DFT results

Q: What does PET-OMAD-S (machine-learned potential) give for In₂GaAlP₄ (R3m)?
A: The V/N is 23 A^3/atom.

Q: What does r2SCAN give for Ce₃Rh₄Si₄ (Immm)?
A: The V/N is 19 A^3/atom.

Q: What does r2SCAN give for Sr₂PtCu (Amm2)?
A: The EFG V_zz (Cu) is -4.51 ×10²¹ V/m², the Cu quadrupolar asymmetry parameter η_Q is 0.93, the magnitude of C_Q(Cu) is 24.0 MHz and the highest Cu NQR frequency is 13.6 MHz.

Task: estimate the r2SCAN+rVV10 shifted to the HSE06 gap result for C₁₅H₁₈ClNO (P2₁).
Answer: lowest photon energy with direct absorption coefficient α_dir ≥ 1 μm⁻¹ 5.27 eV, calculated offset of the absorption onset above the band gap 0.02 eV, lowest photon energy with direct absorption coefficient α_dir ≥ 10 μm⁻¹ 5.39 eV, α_direct at λ = 589 nm 0.00 per μm and ideal solar cell efficiency for a 0.5 μm thick absorber with direct absorption only 0.0 %

Q: What does PBEsol give for Ga₅AlP₄Sb₂ (P3m1)?
A: The V/N is 23 A^3/atom.

Task: estimate the r2SCAN+rVV10 result for Fm-3m Pd(100) on Fd-3m ZnAl2S4(100).
Answer: minimum distance across the interface d_min 2.18 angstrom and dipole potential step across the interface -0.505 eV

Task: estimate the r2SCAN result for CdTl4P4Se (R3m) (+3.6% uniaxial strain along [1-100]).
Answer: strain energy per atom 7.394 meV atom⁻¹ and uniaxial stress σ (positive in tension) 2.452 GPa

Q: What does r2SCAN+rVV10 shifted to the HSE06 gap give for CsKPbCl4 (I4mm)?
A: The n(E ⊥ c) at 589 nm is 1.85 and the n_c(589 nm) is 1.79.

Q: What does r2SCAN give for Ho₄NiGa₁₂ (Im3̄m)?
A: The density of states at the Fermi level is 0.17 per eV per atom.

Q: What does r2SCAN give for NaGaGeO₄ (I4̄)?
A: The ab-plane hole mass is 3.7 m_0 and the effective hole mass along the crystallographic c axis is 3.3 m_0.

Q: What does r2SCAN+U+rVV10 give for CrTa2F12 (P-1)?
A: The elastic modulus c24 is 5.8 GPa, the elastic modulus c25 is 0.2 GPa, the elastic modulus c26 is 6.6 GPa, the elastic modulus c34 is 1.1 GPa, the elastic modulus c35 is 0.4 GPa and the elastic modulus c36 is -2.9 GPa.

Task: estimate the r2SCAN result for CaAuSi (P6₃/mmc).
Answer: spin contribution to the total magnetic moment with SOC 0.33 μB per formula unit

Q: What does HSE06 with spin–orbit coupling give for GaAs0.4375P0.5625/Ge on Ge(110)?
A: The valence band offset (GaAs₀.₄₃₇₅P₀.₅₆₂₅ relative to Ge) is -0.752 eV, the calculated E_g(GaAs₀.₄₃₇₅P₀.₅₆₂₅) is 1.670 eV and the calculated E_g(Ge) is 0.716 eV.

Task: estimate the r2SCAN result for Y8Cu7MgO20 (P1).
Answer: hole effective mass at 7° from the normal to the ac plane 10 m_0, m* of holes at 6° from the a-axis 12 m_0 and hole effective mass at 3° from the c* axis 22 m_0

Q: What does r2SCAN give for the (011) face of La₅Y₃O₁₂ (I2₁2₁2₁)?
A: The specific surface energy is 1.0 J/m².

Q: What does r2SCAN+rVV10 give for Ba₆PS₄ (Cmcm)?
A: The average Bader volume of Ba is 30.4 Å3, the average Bader volume of P is 47.0 Å3 and the average Bader volume of S is 36.8 Å3.

Q: What does r2SCAN give for KPbRhO₄ (Imma)?
A: The enthalpy of formation is -1.2 eV per atom.

Q: What does r2SCAN give for V₃₂N₃ (P2/m)?
A: The elastic modulus c46 is 0.2 GPa.

Task: estimate the PBE0 result for the N(O)–Hf(Ge) center in quartz-type GeO₂ (remark: the host may rearrange around Hf_Ge–N_O(+2)).
Answer: trap level E_t − E_v (+1/+2) 2.06 eV

Q: What does r2SCAN+rVV10 give for RbFe₂Se₃ (Cmcm)?
A: The first moment of the normalized rubidium partial phonon density of states is 63 cm⁻¹, the first moment of the normalized iron partial phonon density of states is 208 cm⁻¹ and the first moment of the normalized selenium partial phonon density of states is 137 cm⁻¹.

Q: What does r2SCAN+rVV10 give for ZnBeTe₂ (Pmn2₁)?
A: The RMS atomic displacement (Te, a axis, 298 K) is 0.093 angstrom, the rms vibrational amplitude of Te in the b direction at 298 K is 0.092 angstrom and the √⟨u_c²⟩ of Te at 298 K is 0.093 angstrom.

Task: estimate the r2SCAN result for BaPtSbO₆ (P312).
Answer: net magnetization 0.1 μB/atom

Q: What does r2SCAN give for La₂InGaO₆ (P2₁/c)?
A: The ε_s is 24.

Task: estimate the HSE06+BSE result for BaO (P4/nmm).
Answer: E_B of the lowest-lying direct exciton 0.565 eV and n(589 nm) with excitonic effects 2.140
Measurements on BaO (Fm-3m) find an exciton binding energy of 56 meV and a refractive index of 1.98 (at 589.3 nm, 293 K).

Task: estimate the r2SCAN+rVV10 result for C14H13BrN2OS (P-1).
Answer: C 2p orbital occupancy per atom 2.7, occupied C 2p band center relative to the valence band maximum -5.08 eV, H 1s orbital occupancy per atom 0.7, occupied H 1s band center relative to the valence band maximum -5.71 eV, O 2p orbital occupancy per atom 4.6 and occupied O 2p band center relative to the valence band maximum -3.30 eV

Task: estimate the r2SCAN+rVV10 result for C₄H₁₃NO₆P₂Zn (P1̄).
Answer: elastic modulus c44 22.0 GPa, elastic modulus c55 8.1 GPa, elastic modulus c66 8.3 GPa, elastic modulus c14 -8.0 GPa, elastic modulus c15 2.7 GPa and elastic modulus c16 -1.1 GPa

Q: What does r2SCAN give for Ti₂Mo₄Si₅ (Ibam)?
A: The reflectance at 450 nm is 49 %, the reflectance at 550 nm is 50 %, the reflectance at 633 nm is 53 % and the reflectance at 650 nm is 54 %.

Q: What does HSE06 give for PtSe₂ (P2₁/c)?
A: The calculated direct band gap is 1.983 eV.

Task: estimate the r2SCAN+rVV10 result for tetragonal ZnGa₂Se₄(100) covered by rhombohedral LaCuO₃(011̄2) (remark: this method failed a lab check: work of separation).
Answer: work of separation 0.86 J/m²

Q: What does HSE06 with spin–orbit coupling give for Ga₀.₀₆₂₅Al₀.₉₃₇₅As/In₀.₅Al₀.₄₃₇₅Ga₀.₀₆₂₅P on GaAs(110)?
A: The valence band offset (Ga0.0625Al0.9375As relative to In0.5Al0.4375Ga0.0625P) is 0.190 eV, the calculated E_g(Ga0.0625Al0.9375As) is 1.964 eV and the calculated E_g(In₀.₅Al₀.₄₃₇₅Ga₀.₀₆₂₅P) is 2.167 eV.

Q: What does r2SCAN give for LaY₅Ag₄ (P4/mmm)?
A: The bulk resistivity times mean free path along the axis where the product is largest is 30.0 ×10⁻¹⁶ Ω m².

Task: estimate the HSE06 with spin–orbit coupling result for n-type carriers in AcOBr (P4/nmm).
Answer: 600 K Seebeck coefficient when doped to 1e+18 carriers per cubic centimeter -494 μV/K, 600 K Seebeck coefficient when doped to 1e+19 carriers per cubic centimeter -298 μV/K and 600 K Seebeck coefficient when doped to 1e+20 carriers per cubic centimeter -123 μV/K